Calculated properties

Formula  Space group  Method  Result
orthorhombic CuTa2O6  Pmmm  r2SCAN+U  field gradient Vzz (Ta) 13.7 ×10²¹ V/m²; field gradient's asymmetry (Ta) 0.01; quadrupole coupling size (Ta) 1051 MHz; highest NQR line (Ta) 225 MHz
CsPuSnI₆  No. 149  r2SCAN+U  field gradient Vzz (I) -19.0 ×10²¹ V/m²; field gradient's asymmetry (I) 0.60; quadrupole coupling size (I) 315 MHz; highest NQR line (I) 89.2 MHz
In₂Sn₃Br₈  No. 12  r2SCAN+rVV10  field gradient Vzz (In) -2.56 ×10²¹ V/m²; field gradient's asymmetry (In) 0.67; quadrupole coupling size (In) 47.7 MHz; highest NQR line (In) 7.65 MHz
K4ZnBi2  C2221  r2SCAN+rVV10  field gradient Vzz (Zn) -13.7 ×10²¹ V/m²; field gradient's asymmetry (Zn) 0.00; quadrupole coupling size (Zn) 40.4 MHz; highest NQR line (Zn) 12.1 MHz; field gradient Vzz (Bi) 26.4 ×10²¹ V/m²; field gradient's asymmetry (Bi) 0.27
Mg₂Ga₅  No. 139  DFT (r2SCAN)  field gradient Vzz (Mg) -0.18 ×10²¹ V/m²; field gradient's asymmetry (Mg) 0.29; quadrupole coupling size (Mg) 0.886 MHz; highest NQR line (Mg) 0.261 MHz
Nb₂V₃Mn  No. 194  DFT (r2SCAN)  field gradient Vzz (Nb) -0.94 ×10²¹ V/m²; field gradient's asymmetry (Nb) 0.08; quadrupole coupling size (Nb) 7.28 MHz; highest NQR line (Nb) 1.21 MHz; field gradient Vzz (V) -0.51 ×10²¹ V/m²; field gradient's asymmetry (V) 0.75
La₆P₃OS₂  No. 12  r2SCAN+rVV10  field gradient Vzz (O) 0.81 ×10²¹ V/m²; field gradient's asymmetry (O) 0.83; quadrupole coupling size (O) 0.499 MHz; highest NQR line (O) 0.136 MHz; field gradient Vzz (S) -1.00 ×10²¹ V/m²; field gradient's asymmetry (S) 0.31
MgPd₄Ag  No. 12  DFT (r2SCAN)  field gradient Vzz (Mg) 0.71 ×10²¹ V/m²; field gradient's asymmetry (Mg) 0.48; quadrupole coupling size (Mg) 3.44 MHz; highest NQR line (Mg) 0.990 MHz; field gradient Vzz (Ag) 7.31 ×10²¹ V/m²; field gradient's asymmetry (Ag) 0.21
Sr₂PdIn₂  No. 12  DFT (r2SCAN)  field gradient Vzz (Pd) -5.57 ×10²¹ V/m²; field gradient's asymmetry (Pd) 0.63; quadrupole coupling size (Pd) 89.0 MHz; highest NQR line (Pd) 25.0 MHz
Ca₂ScHfBi₄  No. 10  r2SCAN+rVV10  field gradient Vzz (Sc) -0.69 ×10²¹ V/m²; field gradient's asymmetry (Sc) 0.55; quadrupole coupling size (Sc) 3.67 MHz; highest NQR line (Sc) 0.761 MHz; field gradient Vzz (Hf) -3.78 ×10²¹ V/m²; field gradient's asymmetry (Hf) 0.85
Y₅Rh₄Si₁₀  No. 127  DFT (r2SCAN)  field gradient Vzz (Rh) -2.86 ×10²¹ V/m²; field gradient's asymmetry (Rh) 0.42
La₄AuGaO  No. 63  DFT (r2SCAN)  field gradient Vzz (Ga) -0.30 ×10²¹ V/m²; field gradient's asymmetry (Ga) 0.53; quadrupole coupling size (Ga) 1.26 MHz; highest NQR line (Ga) 0.659 MHz; field gradient Vzz (O) 3.57 ×10²¹ V/m²; field gradient's asymmetry (O) 0.01
V2Ni9Ga  P4/mmm  DFT (r2SCAN)  field gradient Vzz (V) 1.22 ×10²¹ V/m²; field gradient's asymmetry (V) 0.00; quadrupole coupling size (V) 1.54 MHz; highest NQR line (V) 0.330 MHz; field gradient Vzz (Ga) 0.50 ×10²¹ V/m²; field gradient's asymmetry (Ga) 0.00
Rh2CrGa  I4/mmm  DFT (r2SCAN)  field gradient Vzz (Rh) 3.44 ×10²¹ V/m²; field gradient's asymmetry (Rh) 0.04; field gradient Vzz (Cr) -0.61 ×10²¹ V/m²; field gradient's asymmetry (Cr) 0.59; quadrupole coupling size (Cr) 2.20 MHz; highest NQR line (Cr) 1.16 MHz
Ni₂GaGe₃  No. 20  DFT (r2SCAN)  field gradient Vzz (Ga) -2.08 ×10²¹ V/m²; field gradient's asymmetry (Ga) 0.04; quadrupole coupling size (Ga) 8.61 MHz; highest NQR line (Ga) 4.31 MHz
MgCrO(PO₄)  No. 15  r2SCAN+U  field gradient Vzz (Mg) -5.08 ×10²¹ V/m²; field gradient's asymmetry (Mg) 0.22; quadrupole coupling size (Mg) 24.4 MHz; highest NQR line (Mg) 7.26 MHz; field gradient Vzz (Cr) -15.0 ×10²¹ V/m²; field gradient's asymmetry (Cr) 0.25
Pr₃TiSb₅  No. 193  r2SCAN+rVV10  field gradient Vzz (Ti) -4.18 ×10²¹ V/m²; field gradient's asymmetry (Ti) 0.00; quadrupole coupling size (Ti) 24.9 MHz; highest NQR line (Ti) 5.35 MHz
ordered ZrPdCuIn₀.₅Al₀.₅  No. 115  DFT (r2SCAN)  field gradient Vzz (Pd) 2.52 ×10²¹ V/m²; field gradient's asymmetry (Pd) 0.65; quadrupole coupling size (Pd) 40.2 MHz; highest NQR line (Pd) 11.3 MHz; field gradient Vzz (Cu) 1.01 ×10²¹ V/m²; field gradient's asymmetry (Cu) 0.52
Gd2Ag  I4/mmm  DFT (r2SCAN)  field gradient Vzz (Gd) 1.07 ×10²¹ V/m²; field gradient's asymmetry (Gd) 0.00; quadrupole coupling size (Gd) 32.8 MHz; highest NQR line (Gd) 16.4 MHz; field gradient Vzz (Ag) -3.97 ×10²¹ V/m²; field gradient's asymmetry (Ag) 0.00
Nb₈Pd  No. 139  DFT (r2SCAN)  field gradient Vzz (Pd) 8.40 ×10²¹ V/m²; field gradient's asymmetry (Pd) 0.00; quadrupole coupling size (Pd) 134 MHz; highest NQR line (Pd) 40.2 MHz
Ti₂FeNi₉  No. 123  DFT (r2SCAN)  field gradient Vzz (Ti) 0.13 ×10²¹ V/m²; field gradient's asymmetry (Ti) 0.00; quadrupole coupling size (Ti) 0.782 MHz; highest NQR line (Ti) 0.168 MHz; field gradient Vzz (Fe) -0.28 ×10²¹ V/m²; field gradient's asymmetry (Fe) 0.00
CrTiTaO6  P42nm  r2SCAN+U  field gradient Vzz (Cr) 0.44 ×10²¹ V/m²; field gradient's asymmetry (Cr) 0.49; quadrupole coupling size (Cr) 1.58 MHz; highest NQR line (Cr) 0.821 MHz; field gradient Vzz (Ti) -1.63 ×10²¹ V/m²; field gradient's asymmetry (Ti) 0.79
Tl2Cr2AsS6  C2/m  DFT (r2SCAN)  field gradient Vzz (As) 0.79 ×10²¹ V/m²; field gradient's asymmetry (As) 0.13; quadrupole coupling size (As) 5.98 MHz; highest NQR line (As) 3.00 MHz
Y₂Nb₃Ge₄  No. 14  DFT (r2SCAN)  field gradient Vzz (Y) -2.52 ×10²¹ V/m²; field gradient's asymmetry (Y) 0.49
RbTa₃O₆(TeO₃)₂  No. 57  DFT (r2SCAN)  field gradient Vzz (Rb) 3.11 ×10²¹ V/m²; field gradient's asymmetry (Rb) 0.72; quadrupole coupling size (Rb) 10.1 MHz; highest NQR line (Rb) 5.44 MHz; field gradient Vzz (Te) -45.6 ×10²¹ V/m²; field gradient's asymmetry (Te) 0.09
AgPd2Te2  C2/m  DFT (r2SCAN)  field gradient Vzz (Ag) 5.69 ×10²¹ V/m²; field gradient's asymmetry (Ag) 0.01; field gradient Vzz (Pd) 2.81 ×10²¹ V/m²; field gradient's asymmetry (Pd) 0.01; quadrupole coupling size (Pd) 44.9 MHz; highest NQR line (Pd) 13.5 MHz
La₃ScAl₂O₉  No. 164  DFT (r2SCAN)  field gradient Vzz (Sc) -0.85 ×10²¹ V/m²; field gradient's asymmetry (Sc) 0.00; quadrupole coupling size (Sc) 4.54 MHz; highest NQR line (Sc) 0.974 MHz; field gradient Vzz (Al) 0.117 ×10²¹ V/m²; field gradient's asymmetry (Al) 0.00
AlB2-type GdB₂  -  DFT (r2SCAN)  field gradient Vzz (Gd) -7.59 ×10²¹ V/m²; field gradient's asymmetry (Gd) 0.00; quadrupole coupling size (Gd) 233 MHz; highest NQR line (Gd) 117 MHz; field gradient Vzz (B) 0.48 ×10²¹ V/m²; field gradient's asymmetry (B) 0.00
NaCuHfSe₂S  No. 63  DFT (r2SCAN)  field gradient Vzz (Se) 6.68 ×10²¹ V/m²; field gradient's asymmetry (Se) 0.27; field gradient Vzz (S) 1.43 ×10²¹ V/m²; field gradient's asymmetry (S) 0.89; quadrupole coupling size (S) 2.41 MHz; highest NQR line (S) 1.35 MHz
Y₂O₂Se  No. 139  DFT (r2SCAN)  field gradient Vzz (Y) 6.98 ×10²¹ V/m²; field gradient's asymmetry (Y) 0.00; field gradient Vzz (O) 1.30 ×10²¹ V/m²; field gradient's asymmetry (O) 0.00; quadrupole coupling size (O) 0.803 MHz; highest NQR line (O) 0.241 MHz
Ba₂Ga₃Bi₂  No. 12  r2SCAN+rVV10  field gradient Vzz (Ba) -3.10 ×10²¹ V/m²; field gradient's asymmetry (Ba) 0.44; quadrupole coupling size (Ba) 17.7 MHz; highest NQR line (Ba) 9.13 MHz; field gradient Vzz (Bi) 54.1 ×10²¹ V/m²; field gradient's asymmetry (Bi) 0.58
C₁₄H₁₀O₄Sn  No. 2  r2SCAN+rVV10  field gradient Vzz (Sn) -27.3 ×10²¹ V/m²; field gradient's asymmetry (Sn) 0.55